Simulation summary

At the r2SCAN meta-GGA level, a neutral O vacancy (site 1 of 3) in CdSnGeO5 (space group C2/c) (32-atom cell) shows a mean outward NN displacement Δr around the defect of -0.137 Å and a maximum atomic displacement in the host lattice of 0.163 Å.
According to r2SCAN meta-GGA, a neutral titanium-on-antimony antisite (site 2 of 2) in titanium antimonide (Ti11Sb5) (space group C2, monoclinic) (32-atom cell) has a mean outward NN displacement Δr around the defect of -0.056 Å and a maximum atomic displacement in the host lattice of 0.264 Å.
According to r2SCAN meta-GGA, a neutral missing gold atom in intermetallic Ca3Pd2Au (space group Cmmm, orthorhombic) (24-atom cell) has a mean outward NN displacement Δr around the defect of -0.007 Å and a maximum atomic displacement in the host lattice of 0.028 Å.
At the r2SCAN meta-GGA level, a neutral Ti vacancy (next to 8 Cu and 4 Ti) in Ti3AgCu4 (space group Pmm2) (32-atom cell) shows a mean outward NN displacement Δr around the defect of -0.055 Å and a maximum atomic displacement in the host lattice of 0.344 Å.
According to r2SCAN meta-GGA, a neutral O vacancy (next to 1 Fe and 1 Mn) in Sr2MnFeO6 (space group P4/mmm) (40-atom cell) has a mean outward NN displacement Δr around the defect of 0.097 Å and a maximum atomic displacement in the host lattice of 0.150 Å.
According to r2SCAN meta-GGA, a neutral Pt vacancy (site 2 of 5) in ScHf3Pt12 (space group P4/mmm) (32-atom cell) has a mean outward NN displacement Δr around the defect of -0.028 Å and a maximum atomic displacement in the host lattice of 0.051 Å.
According to r2SCAN meta-GGA, a neutral Sr vacancy in Sr2Pd3AuGa4 (space group P-4m2) (30-atom cell) has a mean outward NN displacement Δr around the defect of -0.041 Å and a maximum atomic displacement in the host lattice of 0.162 Å.